{"compound": "orthorhombic HgTlCl3", "space_group": "Pnma", "system": "electrons", "method": "r²SCAN + spin-orbit coupling", "thermoelectric power at 600 K and a carrier density of 1e+18 cm⁻³ [uV/K]": -630, "thermoelectric power at 600 K and a carrier density of 1e+19 cm⁻³ [uV/K]": -432, "thermoelectric power at 600 K and a carrier density of 1e+20 cm⁻³ [uV/K]": -236, "thermoelectric power at 600 K and a carrier density of 1e+21 cm⁻³ [uV/K]": -60}
{"compound": "rhombohedral Bi2TeSe2", "space_group": "R3m", "system": "holes", "method": "r²SCAN + spin-orbit coupling", "remark": "The undoped crystal's own electrons and holes change the coefficient by 10 μV/K or more up to 10¹⁸ per cm³ at 300 K, up to 10¹⁹ at 600 K and up to 10²⁰ at 900 K, and the second set's often at heavier doping and lower temperature too. Those values, of which some even have their sign reversed, hang on the gap, and on giving electrons and holes the same relaxation time. r2SCAN usually makes a gap too narrow. HSE06 gives these bands a gap of 0.05 eV", "thermoelectric power at 600 K and a carrier density of 1e+19 cm⁻³ [uV/K]": 135, "thermoelectric power at 600 K and a carrier density of 1e+20 cm⁻³ [uV/K]": 213, "thermoelectric power at 600 K and a carrier density of 1e+21 cm⁻³ [uV/K]": 88}
{"compound": "monoclinic Ag3PO4", "space_group": "C2/c", "system": "electrons", "method": "r²SCAN + spin-orbit coupling", "remark": "The undoped crystal's own electrons and holes change the coefficient by 10 μV/K or more up to 10¹⁸ per cm³ at 900 K, and the second set's often at heavier doping and lower temperature too. Those values hang on the gap, and on giving electrons and holes the same relaxation time. r2SCAN usually makes a gap too narrow. HSE06 gives these bands a gap of 1.76 eV", "thermoelectric power at 600 K and a carrier density of 1e+18 cm⁻³ [uV/K]": -517, "thermoelectric power at 600 K and a carrier density of 1e+19 cm⁻³ [uV/K]": -324, "thermoelectric power at 600 K and a carrier density of 1e+20 cm⁻³ [uV/K]": -143}